[r2SCAN with HSE06 band edges] Ba6SrZr(BO3)6 (space group #148), N substituting for O (N_O), site 18f at 0.04 0.15 0.38: (+/0) donor level above the valence band = 0.74 eV, (+/0) donor level below the conduction band = 5.14 eV, (0/-) acceptor level above the valence band = 2.18 eV, (0/-) acceptor level below the conduction band = 3.70 eV
[rev-vdW-DF2] ScTlTe3 (space group #36): volume per atom = 32.9 Å3/atom
[HSE06] SnTeSe (space group #12): calculated VBM–CBM gap = 0.32 eV
[r²SCAN] Ti5N2(100) (space group #15), top layer Ti, then Ti and N: vacuum work function = 3.58 eV